Ti(0001)/LaOBr(001) (matlockite type)
functional: r2SCAN+rVV10
remark: this method failed a lab check: a work of adhesion's change between two substrates
W_sep: 0.810 J/m²
work of adhesion W_ad (at most 2γ_metal): 0.809 J/m²
Young–Dupré contact angle: 132 degrees